Within HISS, In$_4$AlGaN$_6$ [#6] is found to have a volume of the unit cell (Z = 1) of 162.4 Å³.

Within DFT-PBEsol, Hf$_3$Ga$_2$ [#127] is found to have a volume of the unit cell of 188.5 Å³, a number of atoms in the cell of 10 and a volume per atom of 18.85 Å³.

Sb$_2$Te$_3$ [#62] was studied in r2SCAN+rVV10, where its volume of the unit cell equals 673.4 Å³, its number of atoms in the cell equals 20 and its volume per atom equals 33.67 Å³.

Within r2SCAN+rVV10, Y$_6$ZnTe$_2$ [#62] is found to have a volume of the unit cell of 1024 Å³ and a number of atoms in the cell of 36.